First-principles data

cadmium zinc oxide Cd$_{2}$ZnO$_{3}$ (Cmc2$_{1}$, no. 36)
functional: HSE06+D3
cell volume V (Z = 4): 343.2 Å³

Sn$_{2}$Ca$_{2}$GeP (P4mm, no. 99)
functional: r2SCAN
cell volume V (Z = 1): 160.2 Å³
volume per atom: 26.70 Å³

CoPdNi$_{4}$ intermetallic (Pm, no. 6)
functional: PET-OMat-S (machine-learned potential)
cell volume V: 69.83 Å³
number of atoms in the cell: 6

Ni3TlSnS2 (R-3m)
functional: r2SCAN
cell volume V (hexagonal axes, Z = 3): 354.7 Å³

SnGe2Si5 (P3m1)
functional: r2SCAN
cell volume V (8 atoms): 178.8 Å³

CuAl$_{3}$ intermetallic (I4/mmm, no. 139)
functional: PBEsol
cell volume V (Z = 2): 118.1 Å³

barium hafnium platinum oxide Ba$_{2}$HfPtO$_{6}$ (Fm-3m, no. 225)
functional: PBEsol
cell volume V: 537.2 Å³
number of formula units Z: 4

PbBaO$_{2}$S (P4/mmm, no. 123)
functional: PBE+D3
cell volume V (5 atoms): 104.8 Å³

full-Heusler AlTaFe$_{2}$
functional: r2SCAN
cell volume V (16 atoms): 201.8 Å³
volume per atom: 12.61 Å³

PbSnSeTe (Pm, no. 6)
functional: LDA
cell volume V: 233.5 Å³
number of formula units Z: 2

Ti$_{2}$B$_{2}$C (P-6m2, no. 187)
functional: r2SCAN
cell volume V: 47.40 Å³
number of formula units Z: 1
volume per atom: 9.480 Å³

pyrite-type OsO$_{2}$
functional: r2SCAN
cell volume V (Z = 4): 116.2 Å³

Ti3MoRu2 (Cmmm)
functional: r2SCAN
cell volume V: 177.5 Å³
number of formula units Z: 2

cesium rhenium oxide CsReO$_{4}$ (I4$_{1}$/a, no. 88)
functional: r2SCAN
cell volume V: 514.3 Å³
number of atoms in the cell: 24

Sr$_{6}$AgPt intermetallic (P-3, no. 147)
functional: PET-OMat-S (machine-learned potential)
cell volume V: 1083 Å³
number of formula units Z: 3

2H-PbI$_{2}$
functional: PBE+D3(BJ)
cell volume V (3 atoms): 125.5 Å³

sodium titanium nitride Na$_{2}$TiN$_{2}$ (P-3m1, no. 164)
functional: r²SCAN+SOC
cell volume V: 74.85 Å³
number of atoms in the cell: 5

Nb$_{12}$Sb$_{7}$Te$_{21}$ (R3m, no. 160)
functional: r2SCAN
cell volume V (hexagonal axes, Z = 3): 2914 Å³
volume per atom: 24.28 Å³

ScNpO$_{6}$H$_{2}$ (P-1, no. 2)
functional: r2SCAN
cell volume V (10 atoms): 114.8 Å³

calcium silver oxide CaAgO$_{2}$ (C2/m, no. 12)
functional: r2SCAN
cell volume V: 214.9 Å³
number of atoms in the cell: 16

hexagonal TaSi$_{2}$
functional: PBEsol
cell volume V: 128.9 Å³
number of atoms in the cell: 9

indium scandium oxide InSc$_{3}$O$_{6}$ (R3, no. 146)
functional: SevenNet-l3i5+D3(BJ) (machine-learned potential)
cell volume V (hexagonal axes, 30 atoms): 362.1 Å³
volume per atom: 12.07 Å³

copper cobalt rhodium oxide Cu$_{3}$CoRh$_{2}$O$_{6}$ (C2/m, no. 12)
functional: r²SCAN+U
cell volume V: 266.4 Å³
number of atoms in the cell: 24
volume per atom: 11.10 Å³

tungsten molybdenum sulfide WMoS$_{4}$ (Pm, no. 6)
functional: rev-vdW-DF2
cell volume V: 218.0 Å³
number of formula units Z: 2

Sn$_{2}$Hg$_{2}$As$_{3}$Sb (C2, no. 5)
functional: MACE-MPA-0 (machine-learned potential)
cell volume V: 494.2 Å³
number of formula units Z: 2

praseodymium nickel boride PrNiB$_{4}$ (I4/mmm, no. 139)
functional: PBE
cell volume V (48 atoms): 514.6 Å³
volume per atom: 10.72 Å³

strontium chromium nitride Sr$_{2}$CrN$_{3}$ (P-1, no. 2)
functional: PBEsol
cell volume V: 182.9 Å³
number of formula units Z: 2

AlSbO$_{4}$ (P-42$_{1}$m, no. 113)
functional: PBEsol
cell volume V: 125.1 Å³
number of atoms in the cell: 12

Zr$_{2}$CaCN$_{2}$ (P-3m1, no. 164)
functional: r2SCAN
cell volume V (6 atoms): 79.44 Å³

Ga2BiTe (P-3m1)
functional: r²SCAN+rVV10
cell volume V (8 atoms): 249.0 Å³
volume per atom: 31.13 Å³

SnCdAg$_{2}$Te$_{2}$SSe (P1, no. 1)
functional: HSE06
cell volume V (8 atoms): 239.9 Å³
volume per atom: 29.99 Å³

gold copper bromide AuCuBr$_{6}$ (R-3, no. 148)
functional: PBEsol
cell volume V (hexagonal axes, 24 atoms): 624.0 Å³